Calculations on InGa$_2$AlP$_4$ [P$\bar{4}$m2] with BLYP yield a volume of the unit cell of 189.5 Å³ and a number of atoms in the cell of 8.
Calculations on NbMo2W [P4/mmm] with DFT-r2SCAN yield a volume of the unit cell of 64.76 Å³ and a number of atoms in the cell of 4.
Calculations on wurtzite CdSe with DFT-PBEsol yield a cell volume V (Z = 2) of 113.3 Å³.
With DFT-r2SCAN, we obtain for BaSiO3 [P212121] a volume of the conventional unit cell (20 atoms) of 321.6 Å³.
Calculations on MnCo$_5$ [P4/mmm] with DFT-PBEsol (remark: doubtful) yield a volume of the unit cell (Z = 1) of 61.66 Å³.
Calculations on Co$_2$GeSi [P2$_1$/c] with MACE-MPA-0 (machine-learned potential) yield a cell volume of 199.5 Å³ and a number of formula units Z of 4.
With r2SCAN+rVV10, we obtain for WMoO$_6$ [Pc] a unit-cell volume of 206.4 Å³, a number of formula units Z of 2 and a volume per atom of 12.90 Å³.
Calculations on PtNiCuRu [Pmmm] with DFT (LDA) yield a volume of the conventional unit cell (Z = 1) of 49.41 Å³.
With DFT-r2SCAN, we obtain for rock salt NbC a unit-cell volume of 90.01 Å³, a number of atoms in the cell of 8 and a volume per atom of 11.25 Å³.
With MACE-MPA-0 (machine-learned potential), we obtain for Pd$_4$AlGa$_3$ [Im$\bar{3}$m] a cell volume of 236.2 Å³ and a number of formula units Z of 2.
With DFT-HSE06, we obtain for CdAt$_2$ [Fdd2] a volume of the conventional unit cell (24 atoms) of 1162 Å³.
Calculations on Mg$_2$LaAg [F$\bar{4}$3m] with DFT-r2SCAN yield a unit cell volume (16 atoms) of 391.2 Å³.
Calculations on Sc2O [Fddd] with DFT-HSE06 yield a unit cell volume (24 atoms) of 370.9 Å³ and a volume per atom of 15.46 Å³.
Calculations on HfWN [P31m] with SevenNet-0 (machine-learned potential) yield a unit cell volume (9 atoms) of 124.0 Å³.
With AM05, we obtain for L12 Zr$_3$Al a volume of the conventional unit cell (Z = 1) of 81.16 Å³.
With DFT-r2SCAN, we obtain for U2Cu4As5 [I4/mmm] a cell volume of 391.1 Å³ and a number of formula units Z of 2.